With DFT-PBEsol, we obtain for In₂Pt (Fm3̄m) an electron-phonon coupling constant λ of 0.312 and a 300 K electron mean free path of 17.69 nm.

With GFN1-xTB (tight binding), we obtain for zinc-blende AlP (F4̄3m) (+3% equibiaxial strain in (001), other strain components zero) an energy difference ΔE with respect to the unstrained lattice of 17.15 meV per atom and an avg. in-plane stress (+ = tension) of 4.008 GPa.